Calculated properties

Compound & Symmetry & Method & Result \\
\hline
ordered Na₀.₅Li₀.₅GdMgSiO₄F₂ & I4₁/acd, #142 & r2SCAN & unit cell volume (160 atoms) 1811 Å³ \\
Au₄Br₃ISe₄ & P1, #1 & r2SCAN & unit cell volume 358.5 Å³; number of formula units Z 1 \\
Ba₂O₇Sb₂ & Imma, #74 & r2SCAN+rVV10 & unit cell volume 645.9 Å³; number of atoms in the cell 44 \\
HgInLiMg & F-43m, #216 & r2SCAN & unit cell volume 319.4 Å³; number of atoms in the cell 16 \\
Cl₉Cu₂H₄Li₂Mg₂P & P1, #1 & r2SCAN & unit cell volume (20 atoms) 373.8 Å³ \\
In2PSb & R3m & r2SCAN & unit cell volume (hexagonal axes) 727.6 Å³; number of atoms in the cell 24 \\
HgTl2Te4 & I-4 & PBEsol & unit cell volume (14 atoms) 485.0 Å³; volume per atom 34.64 Å³ \\
In5N2PAs2 & Cm & HSE06 & unit cell volume (Z = 2) 436.5 Å³; volume per atom 21.82 Å³ \\
CuAu-ordered In₀.₅Ga₀.₅P & P-4m2, #115 & r2SCAN+D3(BJ)-ATM & unit cell volume (4 atoms) 90.61 Å³ \\
tetragonal potassium borohydride & - & r2SCANh & unit cell volume (Z = 2) 143.2 Å³ \\
PdSi (palladium monosilicide) & P4/nmm, #129 & r2SCAN & unit cell volume 56.89 Å³; number of formula units Z 2 \\
BeHg₃Te₄ & I-42m, #121 & PBEsol & unit cell volume 493.6 Å³; number of atoms in the cell 16 \\
InN₂Sc & P3m1, #156 & PET-MAD-S 1.6 (machine-learned potential) & unit cell volume 59.85 Å³; number of formula units Z 1 \\
Cs₂Ti₂O₅ (cesium dititanate) & P-43m, #215 & r2SCAN+rVV10 & unit cell volume (18 atoms) 405.9 Å³ \\
Nb₃O₆Zr & R-3, #148 & SevenNet-0 (machine-learned potential) & unit cell volume (hexagonal axes, 60 atoms) 868.9 Å³ \\
BaCu₂S₃SeTi & P1, #1 & r2SCAN & unit cell volume 187.9 Å³; number of atoms in the cell 8 \\
Co₆GaMn₅ & Immm, #71 & r2SCAN & unit cell volume (24 atoms) 274.3 Å³ \\
N₆Ti₅ & C2/m, #12 & r2SCAN & unit cell volume 222.2 Å³; number of formula units Z 2; volume per atom 10.10 Å³ \\
Cu₁₆FeMo₇O₃₂ & P1, #1 & r2SCAN & unit cell volume 721.3 Å³; number of atoms in the cell 56 \\
Br₅GaK₄ & I4, #79 & PET-MAD-S 1.6 (machine-learned potential) & unit cell volume 712.5 Å³; number of formula units Z 2 \\
As₂Ge₂Sr & P4₂mc, #105 & r2SCAN & unit cell volume (Z = 4) 507.8 Å³; volume per atom 25.39 Å³ \\
AgAuIn₄La₂ & Amm2, #38 & HSE06 & unit cell volume (Z = 2) 398.3 Å³ \\
Fe2Co3Ni3 & P-1 & PBEsol & unit cell volume 84.64 Å³; number of formula units Z 1 \\
chalcopyrite CdSb₂Sn & - & PBEsol & unit cell volume (16 atoms) 548.3 Å³; volume per atom 34.27 Å³ \\